Calculated properties

formula	space group	case	theory	remark	result	measured
SrRhF6	R-3	-	r2SCAN	-	Sr-site Vzz -0.34 ×10²¹ V/m²; EFG asymmetry (Sr) 0.00; Sr quadrupolar coupling constant CQ (absolute value) 2.50 MHz; position of the highest-frequency peak in the strontium NQR spectrum 0.416 MHz; Rh-site Vzz 24.6 ×10²¹ V/m²; EFG asymmetry (Rh) 0.00	-
hcp Tb	-	-	revPBE	-	c33 77.2 GPa; c44 22.8 GPa; c66 23.3 GPa	C33 = 74.39 GPa (α, close-packed hexagonal, single crystal, 300 K), C44 = 21.75 GPa (α, close-packed hexagonal, single crystal, 300 K)
Ag5Se2S	Imm2	-	r2SCAN	-	mean Bader basin volume V_Bader of Ag 20.2 Å^3; mean Bader basin volume V_Bader of Se 25.7 Å^3; mean Bader basin volume V_Bader of S 22.9 Å^3	-
SnO	Pca2_1	at 4 GPa	HISS	doubtful: the cell's symmetry or starting geometry may have kept it from a lower structure	theoretical smallest valence-to-conduction band gap at the same k-point 2.542 eV	SnO (P4/nmm) at ambient pressure: smallest direct gap = 2.27 eV
MgAg5In2	I4/mmm	-	r2SCAN	-	Mg-site Vzz -0.14 ×10²¹ V/m²; EFG asymmetry (Mg) 0.00; Mg quadrupolar coupling constant CQ (absolute value) 0.678 MHz; position of the highest-frequency peak in the magnesium NQR spectrum 0.203 MHz; In-site Vzz -4.62 ×10²¹ V/m²; EFG asymmetry (In) 0.78	-
Sr3Ca2Bi2O2	P-4m2	-	r2SCAN	-	cell length a 4.959 Å; unit-cell parameter c 9.902 Å; density ρ 5.408 g/cm3; average distance from each atom to its closest neighbor 2.675 Å	-
Zr2V3Al	R-3m	-	r2SCAN	-	K0 104 GPa	-
Sr2RhAuAl4	Amm2	-	r2SCAN	-	L* (CIELAB colour) 73; redness (a*) 11; CIELAB b* 5; chroma C* 12	-